First-principles data

Compound, Space group, Theory, Volume per atom [Å³ per atom]
ZnIrCoTa, "F-43m, #216", r²SCAN, 14.1